Computed values

- Sc5Pt [C2/m, #12]: DFT (r2SCAN) formation energy -0.4 eV/atom
- Cd6ZnSb2Te4 [C2]: G₀W₀@r²SCAN (with r²SCAN's spin-orbit coupling added) computed least direct gap by G0W0 with spin-orbit coupling 1.09 eV, computed excess of the least direct gap over the band gap by G0W0 with spin-orbit coupling 0.00 eV
- HfP2 [P21/m]: r²SCAN+rVV10 formation energy -1.0 eV/atom
- Sr6As3ICl2 [C2/m, #12]: DFT-PBEsol (remark: doubtful) electron effective mass 0.42 m_e
- Ca2CeIn9 [I4/mmm, #139]: DFT-PBEsol volume 25 Å³/atom
- epsilon-W2C: PBEsol + spin-orbit coupling superconducting gap 1.6 meV, gap spread 28 %, London penetration depth 61 nm, coherence length 28 nm, Sommerfeld coefficient with phonon enhancement 7.7 mJ/(K² mol of formula units), states of both spins at Fermi level 0.57 per eV per atom
- Li2V(CO3)2 [P21/c]: r²SCAN+U volume 10 Å³/atom
- Ir2PtB2 [I4/mmm, #139]: DFT (r2SCAN) (remark: metallic, and in good metals electrons carry most of the heat) bulk over shear modulus 2.22, longitudinal sound speed 5.04 km/s, transverse sound speed 2.67 km/s, mean sound speed 2.99 km/s, Debye temperature 393 K, minimum lattice thermal conductivity 1.1 W/(m K)